First-principles data

ferroelectric LN, Zn incorporated on the Li sublattice, at the defect's most favorable μ limit by r2SCAN with HSE06 band edges (remark: further charges may be stable) → defect formation energy of the +1 charge state for EF at the valence band edge -3.65 eV